Calculated properties

## AuRbSeTe2 (C2/c)
r²SCAN results
cell volume V: 715.1 Å³
number of atoms in the cell: 20

## Hf2TiSiO8 (Cmm2)
PET-OMat-S (machine-learned potential) results
cell volume V: 263.0 Å³
number of atoms in the cell: 24
volume per atom: 10.96 Å³

## GaNi2Ca (R-3m)
r²SCAN results
cell volume V (hexagonal axes, 36 atoms): 553.3 Å³

## NaDyTi2O6 (R3)
PBEsol results
cell volume V (hexagonal axes): 333.9 Å³
number of atoms in the cell: 30
volume per atom: 11.13 Å³

## K2Se5 (P212121)
PET-OMat-S (machine-learned potential) results
remark: doubtful: it relaxed to a cell whose proportions differ from the given one's by over 8%
cell volume V (28 atoms): 985.1 Å³

## W3VSe6Te2 (P-6m2)
rev-vdW-DF2 results
cell volume V (12 atoms): 259.1 Å³

## Rh6GaSn (Cmmm)
HSE06 results
cell volume V (16 atoms): 228.7 Å³

## CuYS2 (R-3m)
r²SCAN+rVV10 results
cell volume V (hexagonal axes): 225.2 Å³
number of atoms in the cell: 12

## rock-salt LiCl (Fm-3m)
PET-MAD-S 1.6+D3(BJ) (machine-learned potential) results
cell volume V: 130.3 Å³
number of formula units Z: 4

## PdNaCsSi2 (P-6m2)
HSE06 results
cell volume V: 187.3 Å³
number of atoms in the cell: 5

## Al4In2N3As3 (P3m1)
r²SCAN-L results
cell volume V (12 atoms): 216.3 Å³

## LiPO2 (P3m1)
r²SCAN+D3(BJ) results
cell volume V: 47.08 Å³
number of formula units Z: 1